Calculated properties

* Ba2CdF6 in P-3m1: r2SCAN lowest optical phonon at the zone centre (negative if imaginary) -120.9 cm⁻¹, mean electronic relative permittivity 2.550, long-wavelength refractive index (mean over directions) 1.597, birefringence (extraordinary less ordinary index) 0.008
* Sc5Se5S2 in C2/m, #12: r2SCAN mean Bader charge (Sc) 1.79 e, mean Bader charge (Se) -1.27 e, mean Bader charge (S) -1.30 e
* Ba2YBiO6 in R-3, #148: r²SCAN+rVV10 formation energy -2.75 eV per atom
* PbTiO4 in I4_1md, #109: r²SCAN+SOC undoped conductivity over relaxation time (900 K) 0.00059 ×10¹⁸ per Ω m s
* Mg6SeS5 in C2/m, holes: HSE06+SOC highest power factor over relaxation time (300 K) 17 ×10¹⁰ W/(m K² s), highest power factor over relaxation time (600 K) 47 ×10¹⁰ W/(m K² s), highest power factor over relaxation time (900 K) 69 ×10¹⁰ W/(m K² s)
* Si0.82Ta0.13Mg0.05O1.029N0.658 glass: a learned potential density 3.462 g/cm³, number density 76.281 atoms/nm³, mean coordination of the cations 4.159
* Sr2PtGa3Al4 in P-4m2, #115: r2SCAN (remark: metallic, and in good metals electrons carry most of the heat) longitudinal sound speed 4.41 km/s, mean sound speed 2.57 km/s, Debye temperature 279 K, minimum lattice thermal conductivity 0.67 W/(m K)
* FePd5Pt6 in Cmmm, #65: r2SCAN nearest neighbours (Pd–Pt) 2.69 Å, nearest neighbours (Fe–Pt) 2.72 Å, nearest neighbours (Pd–Pd) 2.74 Å
* MoCrAl2B2 in Amm2: r2SCAN mean interband ε2 from 800 to 2500 nm 16
* P42/mnm IrO2(100) on Pn-3m SiC2N4(110), fit 2: r²SCAN+rVV10 shortest distance across 1.64 Å, interface dipole 0.908 eV
* HfZn12 in I4/mmm: r2SCAN interband ε2 (0.5 eV) 55, interband ε2 (0.75 eV) 41, interband ε2 (1 eV) 32, interband ε2 (1.25 eV) 27, interband ε2 (1.5 eV) 28, interband ε2 (2 eV) 31
* LaCuTeS in R-3m, #166: r²SCAN+rVV10 formation energy -1.40 eV per atom
* YSbTe in Pnma, #62: r²SCAN+rVV10 cohesive energy 4.49 eV/atom, density 6.66 g/cm³, formation energy with spin-orbit coupling -1.272 eV/atom
* LiMgInCl6 in P-31c: r2SCAN formation energy -1.79 eV per atom
* olivine-type Mg2SiS4 in Pnma: r2SCAN electron Frohlich coupling 1.29, electron polaron binding 62 meV, electron polaron mass 0.60 m_e, hole Frohlich coupling 1.88, hole polaron binding 91 meV, hole polaron mass 1.5 m_e
* Gd3FeO6 in Cmc2_1, #36: r²SCAN+U rms displacement along one axis at 298 K (Gd) 0.066 Å, rms displacement along one axis at 298 K (Fe) 0.070 Å, rms displacement along one axis at 298 K (O) 0.080 Å